r2SCAN+U predicts that TiVO4 in P1 has a volume of the unit cell of 270.2 Å³ and a number of atoms in the cell of 24.

PET-OMat-S (machine-learned potential) gives CePd2Al8 in C2/m a volume of the unit cell (Z = 2) of 392.6 Å³.

MACE-MPA-0+D3(BJ) (machine-learned potential) predicts that MgZnO2 in R3m has a volume of the unit cell (hexagonal axes) of 289.0 Å³ and a number of formula units Z of 6.

DFT (PBEsol) gives SnZn3SeTe3 in R3m a volume of the unit cell (hexagonal axes, Z = 3) of 616.6 Å³.

r2SCAN meta-GGA gives Ir2Zn5 in C2/c a volume of the unit cell (28 atoms) of 392.0 Å³.

DFT (PBEsol) gives SnTaGe2 in P3m1 a volume of the unit cell (Z = 3) of 276.9 Å³.

r2SCAN meta-GGA gives Pd2Ir3Te9 in Cmcm a volume of the unit cell (Z = 4) of 1381 Å³ and a volume per atom of 24.66 Å³.

DFT (PBEsol) predicts that Sr2SbSnAs in P21/m has a volume of the unit cell (Z = 2) of 332.6 Å³.

DFT (PBE) predicts that WPt2 in Immm has a volume of the unit cell of 92.86 Å³, a number of atoms in the cell of 6 and a volume per atom of 15.48 Å³.

HSE06 hybrid DFT gives AlSiCN in P3m1 a volume of the unit cell (Z = 1) of 42.28 Å³.

MACE-MPA-0 (machine-learned potential) predicts that Ti3MoC4 in R-3m has a volume of the unit cell (hexagonal axes, Z = 3) of 244.7 Å³.

B1WC gives SiWO5 in C2/c a volume of the unit cell of 356.3 Å³ and a number of atoms in the cell of 28.

PET-OMat-S (machine-learned potential) gives MgCoSn2 in Cmcm a volume of the unit cell of 312.9 Å³, a number of atoms in the cell of 16 and a volume per atom of 19.56 Å³.

r2SCAN meta-GGA predicts that Pt3Ni5 in P4/mmm has a volume of the unit cell of 99.98 Å³ and a number of formula units Z of 1.

DFT (PBE) predicts that trimanganese silicide in Fm-3m has a volume of the unit cell (Z = 4) of 179.7 Å³.

r2SCAN meta-GGA predicts that OsAs2Se in P2_1/c has a volume of the unit cell (32 atoms) of 631.7 Å³.

DFT (PBEsol) gives lanthanum diselenide in C2/m a volume of the unit cell of 341.4 Å³ and a number of atoms in the cell of 12.

r2SCAN+U gives BaCoInO4 in I4/mcm a volume of the unit cell (28 atoms) of 493.1 Å³ and a volume per atom of 17.61 Å³.

PET-MAD-S 1.6 (machine-learned potential) predicts that BaLaLi10 in Pmmm (remark: doubtful: it relaxed to a cell whose proportions differ from the given one's by over 8%) has a volume of the unit cell (Z = 1) of 318.1 Å³.

r2SCAN+rVV10 predicts that CdPd3P16F48 in F-43m has a volume of the unit cell of 4368 Å³ and a number of atoms in the cell of 272.

non-SCC DFTB (tight binding) gives CSi2 in P-3m1 (remark: doubtful: it relaxed to a cell whose proportions differ from the given one's by over 8%) a volume of the unit cell (Z = 2) of 92.08 Å³.

MS0 predicts that LaCuS2 in Pmma has a volume of the unit cell (8 atoms) of 198.6 Å³.

BEEF-vdW gives Fe3CoSn8 in P422 (remark: not the ground state) a volume of the unit cell of 234.3 Å³, a number of atoms in the cell of 12 and a volume per atom of 19.53 Å³.

DFT-LDA gives antifluorite lithium oxide a volume of the unit cell (Z = 4) of 91.09 Å³.

r2SCAN meta-GGA predicts that IrAsTe in P2_13 has a volume of the unit cell (Z = 4) of 238.8 Å³.

HSE06 hybrid DFT gives LuMg2TaO6 in Cm a volume of the unit cell of 246.0 Å³ and a number of atoms in the cell of 20.

DFT (PBEsol) gives MgBeSnPbAs4 in I-4 a volume of the unit cell of 402.8 Å³ and a number of formula units Z of 2.

r2SCAN meta-GGA gives KLuZn2Ge2 in P-6m2 a volume of the unit cell (6 atoms) of 140.0 Å³ and a volume per atom of 23.34 Å³.

r2SCAN meta-GGA predicts that Fe7Ga3As in P6_3/mmc has a volume of the unit cell of 286.2 Å³ and a number of atoms in the cell of 22.

r2SCAN+rVV10 predicts that FrK2TaTe4 in I-42m has a volume of the unit cell (16 atoms) of 667.8 Å³.

r2SCAN+U+rVV10 predicts that Cu2GaO4 in Imma has a volume of the unit cell (Z = 4) of 281.4 Å³.

r2SCAN+U predicts that Bi3FeO6 in Cmc21 has a volume of the unit cell of 617.2 Å³ and a number of formula units Z of 4.